Crystal; Functional; Remark; Result
Pbam Bi2Al4O9(010) on R-3m Bi2Te2S(0001); r²SCAN+rVV10 with HSE06 band edges; -; "valence band offset of Bi2Al4O9 with respect to Bi2Te2S -1.00 eV; conduction band offset of Bi2Al4O9 with respect to Bi2Te2S 2.62 eV"
BaSe(100)/La3TaO7(100) stack; r²SCAN+rVV10 with HSE06 band edges; -; "valence band offset of BaSe with respect to La3TaO7 1.19 eV; conduction band offset of BaSe with respect to La3TaO7 -1.07 eV"
BiF3(100)/InP(111)A stack, lattice match 2; r²SCAN+rVV10 with HSE06 band edges; -; valence band offset of BiF3 with respect to InP -3.41 eV
ZnSiAs2(100)/Si3Ge(110) [diamond structure (100)] stack, lattice match 3; r²SCAN+rVV10 with dielectric-dependent hybrid r²SCAN band edges; not checked against measurements; "valence band offset of ZnSiAs2 with respect to Si3Ge -0.02 eV; conduction band offset of ZnSiAs2 with respect to Si3Ge 0.95 eV"
F-43m CuI(110) on P-4m2 AlInAs2(100) [zincblende (110)]; r²SCAN+rVV10 with dielectric-dependent hybrid r²SCAN band edges; not checked against measurements; "valence band offset of CuI with respect to AlInAs2 -0.36 eV; conduction band offset of CuI with respect to AlInAs2 0.98 eV"
cubic GeTe(111)/Ac2O3(0001) stack; r²SCAN+rVV10 with HSE06 band edges; -; "valence band offset of GeTe with respect to Ac2O3 1.90 eV; conduction band offset of GeTe with respect to Ac2O3 -2.70 eV"
cubic ZnS(100)/Cu2HgGeS4(001) stack; r²SCAN+rVV10 with HSE06 band edges; -; "valence band offset of ZnS with respect to Cu2HgGeS4 -0.21 eV; conduction band offset of ZnS with respect to Cu2HgGeS4 2.12 eV"
hexagonal MoTe2(0001)/tetragonal ZrO2(101) stack; r²SCAN+rVV10 with HSE06 band edges; -; "valence band offset of MoTe2 with respect to ZrO2 2.55 eV; conduction band offset of MoTe2 with respect to ZrO2 -1.93 eV"
CuInS2(103)/AlGa3N4(010) [wurtzite (11-20)] stack; r²SCAN+rVV10 with HSE06 band edges; -; "valence band offset of CuInS2 with respect to AlGa3N4 1.29 eV; conduction band offset of CuInS2 with respect to AlGa3N4 -1.25 eV"
Zn2SnO4(001) [spinel (100)]/YInO3(10-10) stack; r²SCAN+rVV10 with HSE06 band edges; -; "valence band offset of Zn2SnO4 with respect to YInO3 0.10 eV; conduction band offset of Zn2SnO4 with respect to YInO3 -0.66 eV"
ZnGeAs2(110)/InGaP2(112) [zincblende (110)] stack, lattice match 2; r²SCAN+rVV10 with HSE06 band edges; not checked against measurements; "valence band offset of ZnGeAs2 with respect to InGaP2 0.49 eV; conduction band offset of ZnGeAs2 with respect to InGaP2 -0.27 eV"
CoCr2O4(111)/PtS2(0001) stack; r²SCAN+rVV10 with HSE06 band edges; -; "valence band offset of CoCr2O4 with respect to PtS2 -1.14 eV; conduction band offset of CoCr2O4 with respect to PtS2 1.51 eV"